Computed values

formula	space group	functional	result
orthorhombic Sr4IrZn3	#25	DFT-r2SCAN	resistivity times mean free path along worst axis 62.4 ×10⁻¹⁶ Ω m²
monoclinic CoAuTe4	#10	r²SCAN+rVV10	resistivity times mean free path along worst axis 88.0 ×10⁻¹⁶ Ω m²; spin polarisation of current 45 %
monoclinic FeNi	#12	DFT-r2SCAN	resistivity times mean free path along worst axis 11.5 ×10⁻¹⁶ Ω m²; spin polarisation of current 63 %
monoclinic Y3Cu2Ag4	#12	DFT-r2SCAN	resistivity times mean free path along worst axis 24.4 ×10⁻¹⁶ Ω m²
hexagonal BaNiCuSi	#187	DFT-r2SCAN	resistivity times mean free path along worst axis 82.6 ×10⁻¹⁶ Ω m²
tetragonal dicobalt germanide	#129	DFT-r2SCAN	resistivity times mean free path along worst axis 16.1 ×10⁻¹⁶ Ω m²; spin polarisation of current 69 %
hexagonal HfRuSi	#189	DFT-r2SCAN	resistivity times mean free path along worst axis 45.8 ×10⁻¹⁶ Ω m²
MgZr5Zn6	Immm	DFT-r2SCAN	resistivity times mean free path along worst axis 34.6 ×10⁻¹⁶ Ω m²
orthorhombic Ni6AsP	#38	DFT-r2SCAN	resistivity times mean free path along worst axis 13.5 ×10⁻¹⁶ Ω m²
tetragonal NbPd7	#139	DFT-r2SCAN	resistivity times mean free path along worst axis 17.6 ×10⁻¹⁶ Ω m²
tetragonal Ba2MgZn7	#115	DFT-r2SCAN	resistivity times mean free path along worst axis 19.2 ×10⁻¹⁶ Ω m²
tetragonal Y5Sc4Rh4	#87	DFT-r2SCAN	resistivity times mean free path along worst axis 35.4 ×10⁻¹⁶ Ω m²
YMn2Ga4	I4/mmm	DFT-r2SCAN	resistivity times mean free path along worst axis 27.9 ×10⁻¹⁶ Ω m²
orthorhombic Pd5PtZn6	#71	DFT-r2SCAN	resistivity times mean free path along worst axis 17.9 ×10⁻¹⁶ Ω m²
trigonal Ti3VC2As2	#156	DFT-r2SCAN	resistivity times mean free path along worst axis 17.3 ×10⁻¹⁶ Ω m²
trigonal RbAgMn2Br8	#147	r²SCAN+U+rVV10	resistivity times mean free path along worst axis 308 ×10⁻¹⁶ Ω m²; spin polarisation of current 100 %
orthorhombic Zr6TiZn5	#65	DFT-r2SCAN	resistivity times mean free path along worst axis 36.0 ×10⁻¹⁶ Ω m²
tetragonal MnFeRu4Ga2	#123	DFT-r2SCAN	resistivity times mean free path along worst axis 21.8 ×10⁻¹⁶ Ω m²
orthorhombic LaPtSn2	#63	DFT-r2SCAN	resistivity times mean free path along worst axis 34.3 ×10⁻¹⁶ Ω m²
monoclinic CuMo6Te6	#12	r²SCAN+rVV10	resistivity times mean free path along worst axis 147 ×10⁻¹⁶ Ω m²
rhombohedral La8PTe4S3	#166	r²SCAN+rVV10	resistivity times mean free path along worst axis 83.3 ×10⁻¹⁶ Ω m²
Sc5GaGe2	I4/mcm	DFT-r2SCAN	resistivity times mean free path along worst axis 43.8 ×10⁻¹⁶ Ω m²
rhombohedral LaMg16Al12	#160	DFT-r2SCAN	resistivity times mean free path along worst axis 25.2 ×10⁻¹⁶ Ω m²
tetragonal Ta4ZnB	#124	DFT-r2SCAN	resistivity times mean free path along worst axis 25.0 ×10⁻¹⁶ Ω m²
La2MgZn	P4/mmm	DFT-r2SCAN	resistivity times mean free path along worst axis 21.2 ×10⁻¹⁶ Ω m²
monoclinic Na2InNpSe4	#10	r²SCAN+rVV10	resistivity times mean free path along worst axis 461 ×10⁻¹⁶ Ω m²; spin polarisation of current 43 %
orthorhombic La3Sb2Te	#71	r²SCAN+rVV10	resistivity times mean free path along worst axis 36.4 ×10⁻¹⁶ Ω m²
orthorhombic La3Zn2In3	#71	DFT-r2SCAN	resistivity times mean free path along worst axis 40.8 ×10⁻¹⁶ Ω m²
Ni3Pt3Sn2	Pmmm	DFT-r2SCAN	resistivity times mean free path along worst axis 57.6 ×10⁻¹⁶ Ω m²
tetragonal V2ReRu	#123	DFT-r2SCAN	resistivity times mean free path along worst axis 9.34 ×10⁻¹⁶ Ω m²; spin polarisation of current 32 %
rhombohedral Hf2GaC	#160	DFT-r2SCAN	resistivity times mean free path along worst axis 117 ×10⁻¹⁶ Ω m²
tetragonal Ba2Sr	#139	DFT-r2SCAN	resistivity times mean free path along worst axis 62.2 ×10⁻¹⁶ Ω m²; spin polarisation of current 17 %